DFT results

formula	space group	theory	remark	result
Ni4Cu3Zn2	C2/m	DFT-r2SCAN	-	volume of the unit cell (Z = 2) 202.3 Å³
Ba2Sc8In2Si2O3	I4/mmm	DFT-r2SCAN	-	cell volume V (Z = 2) 689.2 Å³; volume per atom 20.27 Å³
MgZnCdSe2Te	Cm	DFT-PBEsol	-	conventional cell volume (Z = 4) 659.3 Å³
CaCuP3	P2_12_12_1	DFT-r2SCAN	-	conventional cell volume 375.6 Å³; number of formula units Z 4; volume per atom 18.78 Å³
Rb2TlBiF6	Fm-3m	r²SCAN+rVV10	-	unit-cell volume 895.2 Å³; number of formula units Z 4
RuSi2	Fm-3m	DFT-PBEsol	-	unit-cell volume (12 atoms) 178.1 Å³; volume per atom 14.84 Å³
Na2AgHg	F-43m	DFT-r2SCAN	-	unit cell volume 352.3 Å³; number of atoms in the cell 16
Eu2CdBi2	Cmc2_1	HSE12s	doubtful: it relaxed to a cell whose proportions differ from the given one's by over 8%	unit cell volume 704.4 Å³; number of atoms in the cell 20
ZrRhBi	F-43m	SCAN	-	cell volume V (12 atoms) 259.0 Å³; volume per atom 21.58 Å³
TlNaO	P4/nmm	MACE-MPA-0 (machine-learned potential)	doubtful	conventional cell volume (6 atoms) 129.5 Å³; volume per atom 21.58 Å³
LiCdP	P6_3mc	optPBE-vdW	-	volume of the conventional unit cell (Z = 2) 117.6 Å³
RuNiSi2	P2_1	PET-OMat-S (machine-learned potential)	-	unit cell volume 98.06 Å³; number of formula units Z 2